formula, symmetry, functional, result
Al2NP, Pmc21, SevenNet-l3i5+D3(BJ) (machine-learned potential), unit cell volume (8 atoms) 113.7 Å³
PbHfS₃, Pnma, PET-OMAD-S+D3(BJ) (machine-learned potential), unit cell volume (Z = 4) 427.2 Å³
InSc₂AlO₆, R3, SevenNet-0 (machine-learned potential), unit cell volume (hexagonal axes) 342.1 Å³; number of formula units Z 3; volume per atom 11.40 Å³
Ag₂In₂Se₃S, C2, SevenNet-0 (machine-learned potential), unit cell volume (16 atoms) 449.6 Å³
Al₅P₃Te₃, P6₃, r2SCAN, unit cell volume 1892 Å³; number of atoms in the cell 66; volume per atom 28.66 Å³
In2Ga2Sn3, P-1, PBEsol, unit cell volume 173.7 Å³; number of formula units Z 1
BaSrTi2O6, I4mm, PBEsol, unit cell volume 245.0 Å³; number of atoms in the cell 20; volume per atom 12.25 Å³
BaCd₂Pb₂, I4/mmm, r2SCAN, unit cell volume 315.2 Å³; number of atoms in the cell 10
HfGeSi2O8, Cmm2, PBE, unit cell volume (24 atoms) 231.0 Å³
Ti₁₂Co₁₄Al₃₃, P4/mmm, r2SCAN, unit cell volume 807.1 Å³; number of atoms in the cell 59
Zn6MnO8, Fm-3m, PET-OMat-S (machine-learned potential), unit cell volume (Z = 4) 642.5 Å³
Sc₂Rh₄ZnIn, R-3m, r2SCAN, unit cell volume (hexagonal axes) 373.9 Å³; number of atoms in the cell 24
SrAs₂O₆, P-31m, r2SCANh, unit cell volume 111.1 Å³; number of formula units Z 1; volume per atom 12.34 Å³
BaZn₅, Cmcm, r2SCAN, unit cell volume (Z = 4) 471.4 Å³
ZnHg₃S₂TeSe, Imm2, Stillinger-Weber (force field), unit cell volume 845.9 Å³; number of formula units Z 4
RbNaNb₂O₆, Amm2, r2SCAN, unit cell volume 260.8 Å³; number of formula units Z 2
TaW₇, P4/mmm, PBEsol, unit cell volume (8 atoms) 127.1 Å³
TaZn₂, Fd-3m, PBE, unit cell volume 358.4 Å³; number of formula units Z 8; volume per atom 14.93 Å³
Ca2Ir2Zn, Immm, PBEsol, unit cell volume 199.9 Å³; number of atoms in the cell 10
AcPt2As2, Pnma, r2SCAN, unit cell volume (Z = 4) 429.4 Å³
CaFeCoSiP, Imm2, MACE-MPA-0 (machine-learned potential), unit cell volume (Z = 2) 147.3 Å³
C₁₀H₈Cl₂AgI₂N₂, P-1, rVV10, unit cell volume (Z = 1) 342.3 Å³; volume per atom 13.69 Å³
YMnSb₂, P4/nmm, r2SCAN, unit cell volume (Z = 2) 194.4 Å³
SrCaHgP2, Cmc21, MACE-MPA-0 (machine-learned potential), unit cell volume 506.0 Å³; number of atoms in the cell 20; volume per atom 25.30 Å³